Simulation summary

According to HSE06 + SOC, electrons in La2PdS3 in C2/c has a highest power factor over relaxation time (300 K) of 2.8 ×10¹⁰ W/(m K² s), a highest power factor over relaxation time (600 K) of 7.5 ×10¹⁰ W/(m K² s) and a highest power factor over relaxation time (900 K) of 13 ×10¹⁰ W/(m K² s).
At the r2SCAN level, Ca4Ni3Zn in Pmm2, orthorhombic (remark: metallic, and in good metals electrons carry most of the heat) shows a bulk over shear modulus of 1.96, a longitudinal sound speed of 4.43 km/s, a transverse sound speed of 2.44 km/s, a mean sound speed of 2.72 km/s, a Debye temperature of 286 K and a minimum lattice thermal conductivity of 0.64 W/(m K).
According to HSE03+SOC, the (10-11) surface of YScO3 in R-3 (9.1 Å film) has a surface electron affinity of 1.31 eV.
According to r2SCAN, the YPd(221) surface in Pm-3m, cubic has a surface energy of 1.20 J/m².